{"compound": "Ge5Sb8Si", "space_group": "Cc, monoclinic", "method": "PET-MAD-S 1.6 (machine-learned potential)", "unit cell volume [Å³]": 1745, "number of formula units Z": 4}
{"compound": "CaHgAs", "space_group": "C2/m", "method": "HISS", "unit cell volume (Z = 4) [Å³]": 308.6, "volume per atom [Å³]": 25.72}
{"compound": "Pd3Ti2Zn6Zr", "space_group": "Imm2, orthorhombic", "method": "SevenNet-0 (machine-learned potential)", "unit cell volume (24 atoms) [Å³]": 372.3}
{"compound": "Cu2OSe", "space_group": "P-4m2, tetragonal", "method": "MACE-MPA-0 (machine-learned potential)", "unit cell volume [Å³]": 61.46, "number of atoms in the cell": 4}
{"compound": "Al3As4Sb", "space_group": "P3m1, trigonal", "method": "SOGGA", "unit cell volume (Z = 1) [Å³]": 199.9, "volume per atom [Å³]": 24.99}
{"compound": "CaP2Zn2", "space_group": "P-3m1, trigonal", "method": "r2SCAN", "unit cell volume (Z = 1) [Å³]": 95.05}
{"compound": "alpha-quartz GeO2", "space_group": "P3121", "method": "B3LYP", "unit cell volume (9 atoms) [Å³]": 131.0, "volume per atom [Å³]": 14.55}
{"compound": "CsCl-type OsSi", "method": "optB88-vdW", "unit cell volume (2 atoms) [Å³]": 26.50, "volume per atom [Å³]": 13.25}
{"compound": "Pd2Ti", "space_group": "Immm, orthorhombic", "method": "r2SCAN", "unit cell volume [Å³]": 91.08, "number of formula units Z": 2, "volume per atom [Å³]": 15.18}
{"compound": "V2TaWGe8", "space_group": "P-1", "method": "HSE06", "unit cell volume (Z = 1) [Å³]": 178.6}
{"compound": "rock salt HfN", "space_group": "Fm-3m, cubic", "method": "PBE", "unit cell volume (Z = 4) [Å³]": 94.14, "volume per atom [Å³]": 11.77}
{"compound": "BaSn2", "space_group": "P6/mmm", "method": "MACE-MPA-0 (machine-learned potential)", "unit cell volume [Å³]": 110.6, "number of atoms in the cell": 3}
{"compound": "Ba3CaS4", "space_group": "Cmmm, orthorhombic", "method": "mBEEF", "unit cell volume [Å³]": 495.9, "number of formula units Z": 2}
{"compound": "Al2Mo5", "space_group": "R-3m, rhombohedral", "method": "r2SCAN+D3(BJ)", "unit cell volume (hexagonal axes) [Å³]": 319.4, "number of formula units Z": 3}
{"compound": "HfO4Sn", "space_group": "Pmma, orthorhombic", "method": "r2SCAN", "unit cell volume (12 atoms) [Å³]": 243.8}
{"compound": "HfO6Pb2Zr", "space_group": "Fm-3m, cubic", "method": "r2SCAN", "unit cell volume (40 atoms) [Å³]": 570.0}
{"compound": "3C-CSi", "method": "PBE+D3(BJ)", "unit cell volume [Å³]": 81.86, "number of formula units Z": 4}
{"compound": "AgCuSiTe4Zn", "space_group": "I-4, tetragonal", "method": "r2SCAN", "unit cell volume [Å³]": 451.4, "number of formula units Z": 2, "volume per atom [Å³]": 28.21}
{"compound": "CdF6NiRb2", "space_group": "Fm-3m, cubic", "method": "B1WC", "remark": "not the ground state", "unit cell volume (Z = 4) [Å³]": 598.1}
{"compound": "O5Sc2Zr", "space_group": "Cmc21, orthorhombic", "method": "PBE", "unit cell volume [Å³]": 441.5, "number of formula units Z": 4}
{"compound": "CaPdSn", "space_group": "Pnma, orthorhombic", "method": "PBE", "unit cell volume (12 atoms) [Å³]": 277.8}
{"compound": "BrHHfTe", "space_group": "Cm, monoclinic", "method": "optB88-vdW", "unit cell volume [Å³]": 170.5, "number of formula units Z": 2, "volume per atom [Å³]": 21.31}
{"compound": "Al4CuIr3", "space_group": "P4/mmm, tetragonal", "method": "SevenNet-0 (machine-learned potential)", "unit cell volume (Z = 1) [Å³]": 108.8, "volume per atom [Å³]": 13.61}
{"compound": "O6Pd2Ti", "space_group": "P-31m, trigonal", "method": "r2SCAN+rVV10", "unit cell volume [Å³]": 92.26, "number of formula units Z": 1}